We ran HSEsol+SOC on Pb2ZnSSe2 in #44 and found that its average volume per atom is 23.9 Å³/atom.
We ran DFT (r2SCAN) on Sr7H12Br2 in #174 and found that its √⟨u²⟩ per Cartesian component for Sr at 0 K is 0.043 angstrom, its √⟨u²⟩ per Cartesian component for H at 0 K is 0.148 angstrom and its √⟨u²⟩ per Cartesian component for Br at 0 K is 0.047 angstrom.
When p-type conduction in Bi4GeTe6S in #164 is calculated with r2SCAN + SOC (remark: The undoped crystal's own electrons and holes change the coefficient by 10 μV/K or more up to 10¹⁹ per cm³ at 300 K, up to 10²⁰ at 600 K and up to 10²⁰ at 900 K, and the second set's often at heavier doping and lower temperature too. Those values, of which some even have their sign reversed, hang on the gap, and on giving electrons and holes the same relaxation time. r2SCAN can close a real gap. HSE06 gives these bands a gap of 0.06 eV), the 300 K Seebeck coefficient when doped to 1e+19 carriers per cubic centimeter is 140 μV K⁻¹ and the 300 K Seebeck coefficient when doped to 1e+20 carriers per cubic centimeter is 115 μV K⁻¹.
We ran DFT (r2SCAN) on PbTi3O7 in #11 (T = 300 K) and found that its a-axis lattice thermal conductivity is 2.4 W/m·K, its κ_lat (b axis) is 4.1 W/m·K and its LTC along the c-axis is 1.8 W/m·K.
When Li2CoSiO4 in Pna21 (at 600 K) is calculated with r2SCAN+U, the lattice thermal conductivity is 5.1 W/m·K, the lattice thermal conductivity κ_l in the absence of isotopic disorder is 5.2 W/m·K, the lattice thermal conductivity at a grain size of 100 nm is 3.7 W/m·K, the phonon thermal diffusivity is 1.4 mm²/s, the constant-volume heat capacity is 3.60 MJ/(m³ K) and the heat-capacity-weighted anharmonic linewidth (% of frequency) is 3.3.
When ScNi3Si2 in #191 is calculated with DFT (r2SCAN), the position of the reflectivity dip is 420 nm and the reflectivity at the dip is 41 %.
When CaPd4As2 in #65 is calculated with DFT (r2SCAN), the average volume per atom is 17.8 Å³/atom.
When C4H6Cl2N2OV in P-1 is calculated with r2SCAN+rVV10 shifted to the HSE06 gap, the long-wavelength limit of the optical refractive index n_∞ is 1.70, the electronic contribution to the dielectric constant is 2.90, the real part of the complex refractive index at 589 nm is 1.73, the static electronic birefringence is 0.112, the optical anisotropy Δn (589 nm) is 0.113 and the reciprocal dispersive power is 38.